Calculated properties

SevenNet-l3i5+D3(BJ) (machine-learned potential) run on Cs3RbO2 (R-3m, No. 166) finished: cell volume V (hexagonal axes, 36 atoms) = 1218 Å³, volume per atom = 33.84 Å³
DFT-PBEsol run on Mg2ZnS3 (Cc, No. 9) finished: cell volume V = 513.8 Å³, number of formula units Z = 4
DFT-PBEsol run on AuSbO4 (I-4, No. 82) finished: cell volume V (Z = 2) = 182.4 Å³, volume per atom = 15.20 Å³
DFT (r2SCAN) run on HfMnNiZn2Ge4 (Amm2, No. 38) finished: cell volume V = 2568 Å³, number of formula units Z = 16, volume per atom = 17.83 Å³